Simulation summary

Within r2SCAN+rVV10, RbNaPaS3 [P21/m] is found to have a unit cell volume of 321.8 Å³, a number of formula units Z of 2 and a volume per atom of 26.82 Å³.
Within r2SCAN+rVV10, Cr2TiO8 [C2/m] is found to have a unit cell volume (Z = 2) of 287.1 Å³ and a volume per atom of 13.05 Å³.